When C8H7ClO3 [P21, #4] is calculated with r²SCAN+rVV10, the electrons per atom (filled shells, C 2p) is 2.6, the band centre from the valence band top (filled shells, C 2p) is -4.61 eV, the electrons per atom (filled shells, H 1s) is 0.6, the band centre from the valence band top (filled shells, H 1s) is -5.73 eV, the electrons per atom (filled shells, O 2p) is 4.6 and the band centre from the valence band top (filled shells, O 2p) is -4.21 eV.
When YCu4Sn [F-43m] is calculated with DFT (r2SCAN), the electrons per atom (filled shells, Y 4d) is 2.4, the band centre from the Fermi level (filled shells, Y 4d) is -3.61 eV, the electrons per atom (filled shells, Cu 3d) is 9.7, the band centre from the Fermi level (filled shells, Cu 3d) is -3.76 eV, the electrons per atom (filled shells, Sn 5s) is 1.4 and the band centre from the Fermi level (filled shells, Sn 5s) is -8.35 eV.
When Ir2La6NiPt [R3, #146] is calculated with DFT (r2SCAN), the electrons per atom (filled shells, La 5d) is 2.1, the band centre from the Fermi level (filled shells, La 5d) is -2.20 eV, the electrons per atom (filled shells, La 4f) is 0.2, the band centre from the Fermi level (filled shells, La 4f) is -2.13 eV, the electrons per atom (filled shells, Ni 3d) is 8.9 and the band centre from the Fermi level (filled shells, Ni 3d) is -1.97 eV.
When GaMgY [P63/mmc, #194] is calculated with DFT (r2SCAN), the electrons per atom (filled shells, Y 4d) is 2.5, the band centre from the Fermi level (filled shells, Y 4d) is -1.91 eV, the electrons per atom (filled shells, Ga 4s) is 1.3, the band centre from the Fermi level (filled shells, Ga 4s) is -6.30 eV, the electrons per atom (filled shells, Ga 4p) is 2.8 and the band centre from the Fermi level (filled shells, Ga 4p) is -1.89 eV.
We ran DFT (r2SCAN) on P2Pt8Sr [C2/m, #12] and found that its electrons per atom (filled shells, Pt 5d) is 9.0, its band centre from the Fermi level (filled shells, Pt 5d) is -3.47 eV, its electrons per atom (filled shells, P 3p) is 3.4 and its band centre from the Fermi level (filled shells, P 3p) is -6.07 eV.
We ran DFT (r2SCAN) on Pd2PtRu [P4mm, #99] and found that its electrons per atom (filled shells, Ru 4d) is 7.1, its band centre from the Fermi level (filled shells, Ru 4d) is -3.08 eV, its electrons per atom (filled shells, Pd 4d) is 9.2, its band centre from the Fermi level (filled shells, Pd 4d) is -2.94 eV, its electrons per atom (filled shells, Pt 5d) is 8.8 and its band centre from the Fermi level (filled shells, Pt 5d) is -3.93 eV.
When CaLa2SnO6 [R-3] is calculated with DFT (r2SCAN), the electrons per atom (filled shells, La 5d) is 1.2, the band centre from the valence band top (filled shells, La 5d) is -1.98 eV, the electrons per atom (filled shells, La 4f) is 0.2, the band centre from the valence band top (filled shells, La 4f) is -1.26 eV, the electrons per atom (filled shells, Sn 5s) is 0.6 and the band centre from the valence band top (filled shells, Sn 5s) is -5.63 eV.
We ran DFT (r2SCAN) on Al4Mn [Cm, #8] and found that its electrons per atom (filled shells, Mn 3d) is 6.1, its band centre from the Fermi level (filled shells, Mn 3d) is -2.17 eV, its electrons per atom (filled shells, Al 3p) is 2.2 and its band centre from the Fermi level (filled shells, Al 3p) is -4.33 eV.
We ran r²SCAN+U on AsMnNiO6 [P-31c, #163] and found that its electrons per atom (filled shells, As 4p) is 1.1, its band centre from the Fermi level (filled shells, As 4p) is -5.91 eV, its electrons per atom (filled shells, O 2p) is 4.9 and its band centre from the Fermi level (filled shells, O 2p) is -3.27 eV.
We ran DFT (r2SCAN) on K3Pr2PmO6 [C2/m] and found that its electrons per atom (filled shells, O 2p) is 5.0 and its band centre from the valence band top (filled shells, O 2p) is -0.87 eV.
We ran DFT (r2SCAN) on Al3Ge4Nd2 [Cmce, #64] and found that its electrons per atom (filled shells, Nd 5d) is 2.3, its band centre from the Fermi level (filled shells, Nd 5d) is -3.21 eV, its electrons per atom (filled shells, Al 3p) is 1.9, its band centre from the Fermi level (filled shells, Al 3p) is -5.03 eV, its electrons per atom (filled shells, Ge 4s) is 1.3 and its band centre from the Fermi level (filled shells, Ge 4s) is -8.82 eV.
When BiSi2Te3Y6 [C2/m, #12] is calculated with r²SCAN+rVV10, the electrons per atom (filled shells, Bi 6p) is 3.8, the band centre from the Fermi level (filled shells, Bi 6p) is -2.59 eV, the electrons per atom (filled shells, Te 5s) is 1.7, the band centre from the Fermi level (filled shells, Te 5s) is -12.20 eV, the electrons per atom (filled shells, Te 5p) is 4.6 and the band centre from the Fermi level (filled shells, Te 5p) is -3.86 eV.
We ran r²SCAN+U on CuNpO8Sc2 [C2/m, #12] and found that its electrons per atom (filled shells, Cu 3d) is 9.0, its band centre from the valence band top (filled shells, Cu 3d) is -4.06 eV, its electrons per atom (filled shells, Sc 3d) is 1.1, its band centre from the valence band top (filled shells, Sc 3d) is -2.71 eV, its electrons per atom (filled shells, Np 6d) is 1.7 and its band centre from the valence band top (filled shells, Np 6d) is -4.15 eV.
We ran DFT (r2SCAN) on O12P4RbTb [P21/c, #14] and found that its electrons per atom (filled shells, O 2p) is 5.0 and its band centre from the valence band top (filled shells, O 2p) is -2.63 eV.
We ran r²SCAN+rVV10 on Rb2HgTe2 [Ibam] and found that its electrons per atom (filled shells, Rb 4p) is 6.0, its band centre from the valence band top (filled shells, Rb 4p) is -11.07 eV, its electrons per atom (filled shells, Hg 5d) is 10, its band centre from the valence band top (filled shells, Hg 5d) is -6.51 eV, its electrons per atom (filled shells, Te 5s) is 1.9 and its band centre from the valence band top (filled shells, Te 5s) is -10.04 eV.
When Ti5Sb3S [P63/mcm] is calculated with DFT (r2SCAN), the electrons per atom (filled shells, Ti 3d) is 3.1, the band centre from the Fermi level (filled shells, Ti 3d) is -2.01 eV, the electrons per atom (filled shells, Sb 5s) is 1.5, the band centre from the Fermi level (filled shells, Sb 5s) is -10.67 eV, the electrons per atom (filled shells, Sb 5p) is 3.7 and the band centre from the Fermi level (filled shells, Sb 5p) is -4.07 eV.
We ran r²SCAN+rVV10 on Ba2Bi3Sr3 [P63/mcm, #193] and found that its electrons per atom (filled shells, Ba 5p) is 6.0, its band centre from the Fermi level (filled shells, Ba 5p) is -14.53 eV, its electrons per atom (filled shells, Bi 6s) is 1.8, its band centre from the Fermi level (filled shells, Bi 6s) is -10.62 eV, its electrons per atom (filled shells, Bi 6p) is 4.9 and its band centre from the Fermi level (filled shells, Bi 6p) is -2.12 eV.
When Au5HfPd6 [Cmmm, #65] is calculated with DFT (r2SCAN), the electrons per atom (filled shells, Hf 5d) is 2.7, the band centre from the Fermi level (filled shells, Hf 5d) is -3.48 eV, the electrons per atom (filled shells, Pd 4d) is 9.4, the band centre from the Fermi level (filled shells, Pd 4d) is -2.59 eV, the electrons per atom (filled shells, Au 5d) is 9.7 and the band centre from the Fermi level (filled shells, Au 5d) is -4.28 eV.
When Mn11Fe(PO4)12 [Pm] is calculated with r²SCAN+U, the electrons per atom (filled shells, Mn 3d) is 4.9, the band centre from the valence band top (filled shells, Mn 3d) is -3.45 eV, the electrons per atom (filled shells, Fe 3d) is 5.6, the band centre from the valence band top (filled shells, Fe 3d) is -6.11 eV, the electrons per atom (filled shells, P 3p) is 1.0 and the band centre from the valence band top (filled shells, P 3p) is -5.67 eV.
We ran r²SCAN+rVV10 on AsBaCs [Pnma, #62] and found that its electrons per atom (filled shells, As 4p) is 4.9 and its band centre from the valence band top (filled shells, As 4p) is -0.61 eV.
When C4H14Br2N2O [C2/c, #15] is calculated with r²SCAN+rVV10, the electrons per atom (filled shells, N 2p) is 3.6, the band centre from the valence band top (filled shells, N 2p) is -7.61 eV, the electrons per atom (filled shells, Br 4p) is 5.7 and the band centre from the valence band top (filled shells, Br 4p) is -0.46 eV.
We ran DFT (r2SCAN) on CaIn2Y [Fm-3m, #225] and found that its electrons per atom (filled shells, Y 4d) is 2.1, its band centre from the Fermi level (filled shells, Y 4d) is -2.10 eV, its electrons per atom (filled shells, In 5s) is 1.3, its band centre from the Fermi level (filled shells, In 5s) is -5.69 eV, its electrons per atom (filled shells, In 5p) is 2.5 and its band centre from the Fermi level (filled shells, In 5p) is -1.97 eV.
We ran DFT (r2SCAN) on Cu3GaGe4La2 [P-4m2, #115] and found that its electrons per atom (filled shells, Ge 4p) is 3.0 and its band centre from the Fermi level (filled shells, Ge 4p) is -3.39 eV.
When Zr6ZnGa [Pm-3] is calculated with DFT (r2SCAN), the electrons per atom (filled shells, Zr 4d) is 3.2, the band centre from the Fermi level (filled shells, Zr 4d) is -1.45 eV, the electrons per atom (filled shells, Zn 3d) is 9.9, the band centre from the Fermi level (filled shells, Zn 3d) is -7.01 eV, the electrons per atom (filled shells, Ga 4s) is 1.2 and the band centre from the Fermi level (filled shells, Ga 4s) is -6.81 eV.